First-principles data

According to HSE06 hybrid DFT, rhombohedral Ba4AgF10 (R-3m) has a calculated bandgap energy of 1.6 eV.

According to Boltzmann equation in PET-MAD, on a structure that the potential relaxed and DFT didn't, cubic actinium sesquioxide (Ia-3) (temperature: 300) has a mean lattice thermal conductivity κ_L at room temperature (BTE, machine learning potential) of 4.59 W m⁻¹ K⁻¹, a phonon thermal conductivity in the direction of highest conductivity at room temperature from Boltzmann transport calculations with an ML potential of 4.59 W m⁻¹ K⁻¹, a κ_L along the lowest-κ direction at room temperature (MLIP, BTE) of 4.59 W m⁻¹ K⁻¹, a κ_ph anisotropy ratio (max/min, 300 K, MLFF + BTE) of 1.00, an average isotopically pure lattice thermal conductivity at room temperature (BTE, machine-learning potential) of 4.59 W m⁻¹ K⁻¹ and an average phonon linewidth-to-frequency ratio at room temperature from the Boltzmann transport equation with a machine-learned interatomic potential of 2.75 %.

At the r2SCAN meta-GGA level, rhombohedral Ga7P2Bi2Sb3 (R3m) shows a formation enthalpy of -0.2 eV/atom.

According to HSE06 hybrid DFT, KBa3RhO6 (R-3c) has a calculated bandgap energy of 1.3 eV.

According to r²SCAN+rVV10, C10H12INO6S (P1) has an energy above hull (E_hull) of 380 meV per atom, a cohesive energy of 4.51 eV/atom, a ρ of 2.17 g cm⁻³ and a formation energy per atom including spin-orbit coupling of -0.262 eV/atom.

According to r²SCAN+rVV10, tetragonal Cs2TeI4Br2 (I4/mmm) has a volume per atom of 42 Å³/atom.

According to r2SCAN meta-GGA, monoclinic K2LiBP2O8 (P21/c) has a mean atoms-in-molecules (AIM) basin volume for K of 19.7 Å3, a mean atoms-in-molecules (AIM) basin volume for Li of 3.1 Å3, a mean atoms-in-molecules (AIM) basin volume for B of 1.1 Å3, a mean atoms-in-molecules (AIM) basin volume for P of 2.8 Å3 and a mean atoms-in-molecules (AIM) basin volume for O of 16.2 Å3.

According to r2SCAN meta-GGA, monoclinic K2IrTe3O12 (C2/m) has a calculated minimum vertical gap between the valence and conduction bands of 0.48 eV.

According to r2SCAN meta-GGA, orthorhombic ZrFeIr (Imma) has an average Bader charge of Zr of 1.59 e, an average Bader charge of Fe of 0.06 e and an average Bader charge of Ir of -1.65 e.

According to r2SCAN meta-GGA, tetragonal MnBe3 (I4/mmm) has a bulk modulus of 167 GPa.

At the r²SCAN+rVV10 level, tetragonal KMgSb (P4/nmm) (300 K) shows a 50% quantile of the κ_L-weighted phonon frequency distribution for a 100 nm grain size of 59 cm-1 and a 90% quantile of the κ_L-weighted phonon frequency distribution for a 100 nm grain size of 116 cm-1.

At the r²SCAN + spin-orbit coupling level, hole carriers in rhombohedral Sb2TeSe2 (R-3m) (remark: The undoped crystal's own electrons and holes change the coefficient by 10 μV/K or more up to 10¹⁹ per cm³ at 600 K and up to 10²⁰ at 900 K, and the second set's often at heavier doping and lower temperature too. Those values, of which some even have their sign reversed, hang on the gap, and on giving electrons and holes the same relaxation time. r2SCAN usually makes a gap too narrow. HSE06 gives these bands a gap of 0.50 eV) shows a maximum power factor divided by relaxation time at room temperature of 26 ×10¹⁰ W/(m K² s), a maximum power factor divided by relaxation time at 600 K of 51 ×10¹⁰ W/(m K² s) and a maximum power factor divided by relaxation time at 900 K of 76 ×10¹⁰ W/(m K² s).

At the r²SCAN+rVV10 level, the SiSe2(010)/CuInSe2(110) interface shows a work of separation per unit area of 0.153 J/m², a closest atomic contact across the interface of 3.37 Å and an interfacial dipole energy of -0.214 eV.

According to DFT-LDA, A15 Mo3Ir has a softest optical mode frequency at q = 0 (negative if unstable) of 89.41 cm-1.

According to r²SCAN+rVV10, monoclinic Ba3Te2F2 (C2/m) has an average Bader charge of Ba of 1.50 e, an average Bader charge of Te of -1.38 e and an average Bader charge of F of -0.87 e.

According to r2SCAN meta-GGA, rhombohedral Zn3Ga2Se6 (R3) has a square root of the per-axis mean-square displacement (MSD) of Zn at 298 K of 0.116 Å, a square root of the per-axis mean-square displacement (MSD) of Ga at 298 K of 0.104 Å and a square root of the per-axis mean-square displacement (MSD) of Se at 298 K of 0.101 Å.